Q: What does optB86b-vdW give for cubic Fe in Fm-3m, no. 225 (remark: doubtful)?
A: The cell volume (4 atoms) is 40.16 Å³.

Task: estimate the r2SCAN meta-GGA result for InGaAl3Sb5 in Imm2.
Answer: conventional cell volume 609.9 Å³, number of formula units Z 2 and volume per atom 30.49 Å³

Task: estimate the r2SCAN meta-GGA result for CuMg(CO3)2 in P-1.
Answer: unit cell volume (Z = 1) 93.50 Å³

Q: What does PBEsol+U give for cubic Ge1 O6 Sr2 Ti1 in Fm-3m, no. 225?
A: The unit cell volume is 455.6 Å³ and the number of atoms in the cell is 40.

Q: What does SevenNet-0 (machine-learned potential) give for monoclinic Br1 H3 Li4 O3 in P21/m, no. 11?
A: The unit cell volume is 274.3 Å³ and the number of formula units Z is 2.

Task: estimate the r2SCAN meta-GGA result for tetragonal Ni2 Si2 Zr1 in I4/mmm, no. 139.
Answer: cell volume V 135.6 Å³ and number of formula units Z 2

Task: estimate the GGA-PBEsol result for orthorhombic Bi1 Ga1 O4 in Cmmm, no. 65.
Answer: unit cell volume 142.1 Å³ and number of atoms in the cell 12

Q: What does HSE06 hybrid DFT give for orthorhombic Hf1 La2 O5 in Pnma, no. 62?
A: The unit cell volume is 522.6 Å³ and the number of formula units Z is 4.

Q: What does TPSS give for rutile (TiO2)?
A: The cell volume is 63.67 Å³ and the number of formula units Z is 2.

Q: What does rVV10 give for monoclinic Hf1 Se6 Ta1 Ti1 in Cm, no. 8?
A: The volume of the unit cell (Z = 2) is 426.5 Å³.

Task: estimate the GGA-PBEsol result for hexagonal Mg1 Ni5 in P-62m, no. 189.
Answer: volume of the conventional unit cell (6 atoms) 68.00 Å³ and volume per atom 11.33 Å³

Task: estimate the r2SCAN+rVV10 result for tetragonal Ag2 Cu1 P1 Te4 in I-4, no. 82.
Answer: unit-cell volume 451.2 Å³, number of atoms in the cell 16 and volume per atom 28.20 Å³

Q: What does r2SCAN+SOC give for trigonal Hf2 N1 in P-3m1, no. 164?
A: The unit cell volume is 46.39 Å³ and the number of formula units Z is 1.

Task: estimate the r2SCAN meta-GGA result for hexagonal Al1 C2 Hf4 P1 in P-6m2, no. 187.
Answer: unit cell volume (Z = 1) 127.1 Å³

Task: estimate the GGA-PBEsol result for cubic Pt1 Rh1 V4 in F-43m, no. 216.
Answer: volume of the unit cell (Z = 4) 316.3 Å³

Q: What does HSE06 hybrid DFT give for tetragonal Fe3 Mn1 Te4 in P-42m, no. 111 (remark: doubtful)?
A: The volume of the conventional unit cell (Z = 1) is 239.4 Å³ and the volume per atom is 29.92 Å³.

Task: estimate the GGA-PBEsol result for tetragonal Co2 Nb1 Ni1 in P4/mmm, no. 123.
Answer: cell volume (Z = 1) 46.56 Å³

Q: What does r2SCAN meta-GGA give for tetragonal Ca1 F5 Rb4 in I4/m, no. 87?
A: The volume of the unit cell is 506.0 Å³ and the number of formula units Z is 2.

Q: What does SevenNet-l3i5 (machine-learned potential) give for tetragonal La1 O6 Rb1 Sn2 in P4/mmm, no. 123?
A: The cell volume V (Z = 1) is 140.3 Å³.

Q: What does MACE-MPA-0+D3(BJ) (machine-learned potential) give for monoclinic Al2 Hg1 Te4 in C2, no. 5?
A: The unit cell volume (14 atoms) is 450.3 Å³.

Task: estimate the GGA-PBEsol result for Hf1 O4 Zr1 in P4/mmm, no. 123.
Answer: unit-cell volume (6 atoms) 64.15 Å³ and volume per atom 10.69 Å³

Task: estimate the GGA-PBE result for Cs2BrCl in Fm-3m.
Answer: conventional cell volume 648.7 Å³ and number of formula units Z 4

Task: estimate the DFT-LDA result for antifluorite Mg2Ge.
Answer: conventional cell volume 253.0 Å³, number of formula units Z 4 and volume per atom 21.08 Å³

Q: What does WC give for cubic Nb1 V1 in Pm-3m, no. 221?
A: The cell volume (2 atoms) is 30.66 Å³ and the volume per atom is 15.33 Å³.

Task: estimate the r2SCAN meta-GGA result for monoclinic Cu1 Li5 Ni1 Si2 in P21/m, no. 11.
Answer: conventional cell volume 234.9 Å³ and number of formula units Z 2

Task: estimate the HISS result for tetragonal Co3 Fe2 Mn1 in P4/mmm, no. 123.
Answer: volume of the conventional unit cell 72.89 Å³ and number of atoms in the cell 6

Task: estimate the PBE+D3(BJ) result for orthorhombic B4 N3 Sb1 in Pmm2, no. 25.
Answer: cell volume (8 atoms) 107.7 Å³

Task: estimate the PET-MAD-S 1.6 (machine-learned potential) result for orthorhombic Mo1 N3 Nb2 in Cmcm, no. 63.
Answer: unit cell volume (Z = 4) 251.9 Å³

Task: estimate the r2SCAN meta-GGA result for trigonal Al3 In3 N5 P1 in P3m1, no. 156.
Answer: unit-cell volume (12 atoms) 173.1 Å³

Q: What does r2SCAN meta-GGA give for BaCeTcN4 in P21/m?
A: The unit-cell volume (14 atoms) is 254.9 Å³ and the volume per atom is 18.21 Å³.

Q: What does r2SCAN meta-GGA give for monoclinic Co1 Sc5 in C2/m, no. 12?
A: The unit-cell volume (12 atoms) is 258.5 Å³ and the volume per atom is 21.54 Å³.

Task: estimate the GGA-PBEsol result for ilmenite-type MnSnO3 in R-3, no. 148.
Answer: volume of the unit cell (hexagonal axes) 358.3 Å³ and number of atoms in the cell 30